| Compound | Space group | Theory | Result |
|---|---|---|---|
| RbNi4In2 | I4/mcm | DFT (PBE) | unit cell volume (Z = 4) 523.9 Å³ |
| MnAlCl5 | C2/c | r2SCAN+U | unit cell volume (Z = 4) 760.2 Å³ |
| ordered In0.5Ga0.25Al0.25P0.75As0.25 | Cm | SevenNet-l3i5 (machine-learned potential) | unit cell volume (16 atoms) 386.6 Å³; volume per atom 24.16 Å³ |
| Sr2Pt3CuGe4 | P-4m2 | r2SCAN meta-GGA | unit cell volume (10 atoms) 194.7 Å³; volume per atom 19.47 Å³ |
| Tl3TbEr2Te6 | C2/m | r2SCAN+rVV10 | unit cell volume 808.6 Å³; number of formula units Z 2; volume per atom 33.69 Å³ |
| InGa5Al2Sb8 | Cm | DFT (PBEsol) | unit cell volume 942.8 Å³; number of formula units Z 2 |
| Hf4ZrSe10 | C2/m | PET-OMAD-S+D3(BJ) (machine-learned potential) | unit cell volume 676.3 Å³; number of formula units Z 2 |
| AgNi2InSb | P3m1 | r2SCAN meta-GGA | unit cell volume 85.00 Å³; number of atoms in the cell 5 |
| ordered Ag2Zn0.5Cd0.5AlTe4 | C2 | r2SCAN meta-GGA | unit cell volume 994.8 Å³; number of atoms in the cell 32 |
| Nb5Te2 | I4/mmm | rev-vdW-DF2 | unit cell volume (14 atoms) 293.4 Å³ |
| TiPdGe | P6_3mc | DFT (PBEsol) | unit cell volume 93.34 Å³; number of formula units Z 2 |
| ordered Ta0.5Nb0.5C | P-6m2 | DFT-LDA | unit cell volume 44.72 Å³; number of atoms in the cell 4 |